NiAlGe (F4̄3m, cubic), +1.6% [110] uniaxial strain by r²SCAN => lowest Γ-point phonon frequency excluding acoustic modes (imaginary reported as negative) 202.9 1/cm
Fr2Ga2Bi2O (C2/m) by GGA-PBEsol => lowest Γ-point phonon frequency excluding acoustic modes (imaginary reported as negative) 37.90 1/cm